Within DFT-r2SCAN, the (010) surface of Gd2Ti2O7 (space group Cmc21) (ending in O over Gd, from the bulk band edges) is found to have an E_vac − E_CBM of 3.34 eV.
MgTiCoIr (space group F-43m) was studied in DFT-r2SCAN, where its Ti 3d PDOS at E_F (states/eV/Ti atom) equals 0.41, its Co 3d PDOS at E_F (states/eV/Co atom) equals 0.26 and its Ir 5d PDOS at E_F (states/eV/Ir atom) equals 0.16.
Within DFT-r2SCAN, MnPt₅As (space group P4/mmm) is found to have a Mn 3d PDOS at E_F (states/eV/Mn atom) of 0.19, a Pt 5d PDOS at E_F (states/eV/Pt atom) of 0.39, an As 4s PDOS at E_F (states/eV/As atom) of 0.037 and an As 4p PDOS at E_F (states/eV/As atom) of 0.23.
CuMgMnPtSe₄ (space group P4̄m2) was studied in r2SCAN+rVV10, where its largest local moment equals 4.16 μ_B, its μ_0M_s equals 0.00 T, its absolute DOS spin polarization at E_F equals 0.00 % and its ferromagnetic stabilization energy relative to the lowest competing magnetic order equals -8 meV per magnetic atom.
Ca2PdPt2 (space group Immm) was studied in DFT-r2SCAN, where its resistivity temperature coefficient α at 300 K equals 0.35 % per K, its volume resistivity at 77 K equals 3.4 micro-ohm cm, its resistivity of a 8 nm nanowire along the most favorable of the three axes at 300 K equals 30 micro-ohm cm, its current-weighted average electron MFP ⟨ℓ⟩ at 300 K equals 17 nm, its τ_Drude (300 K) equals 22 fs and its Wiedemann–Franz electronic thermal conductivity at 300 K equals 43 W/(m K).
Within r2SCAN+rVV10, Co₂MnGe(110) on an InGaP₂(100) [zincblende (110)] substrate is found to have a closest atomic contact across the interface of 2.17 Å and an interfacial dipole shift of 0.278 eV.
Rb3KBa4Ti4Nb4O24 (space group Cm) was studied in DFT-r2SCAN, where its mass per unit volume equals 5.60 g cm⁻³, its formation energy ΔE_cp relative to the most competing phases equals 16 meV/atom and its crystal binding energy relative to isolated atoms equals 6.16 eV atom⁻¹.
SrCuAsF (space group P4/nmm) was studied in HSEsol, where its V/N equals 17.6 Å³ per atom.